Formula; Symmetry; Theory; λ × mean-squared phonon energy from r2SCAN (SOC correction included, if any) [meV²]; Logarithmic average phonon frequency ω_log [meV]
ZrNb3In2C2; P3m1; r²SCAN; 339; 22.9
hexagonal Ti6GeC4As; P-6m2; r²SCAN; 480; 28.9